{"formula": "NpO6SrY", "sg": "P-31c", "xc": "r²SCAN", "field gradient Vzz (Np) [×10²¹ V/m²]": 30.5, "field gradient's asymmetry (Np)": 0.00, "field gradient Vzz (O) [×10²¹ V/m²]": 3.06, "field gradient's asymmetry (O)": 0.18, "quadrupole coupling size (O) [MHz]": 1.89, "highest NQR line (O) [MHz]": 0.564}
{"formula": "AgInGaSn", "sg": "Pmm2", "xc": "r²SCAN", "field gradient Vzz (Ag) [×10²¹ V/m²]": -1.99, "field gradient's asymmetry (Ag)": 0.72, "field gradient Vzz (In) [×10²¹ V/m²]": -3.33, "field gradient's asymmetry (In)": 0.55, "quadrupole coupling size (In) [MHz]": 62.1, "highest NQR line (In) [MHz]": 10.1}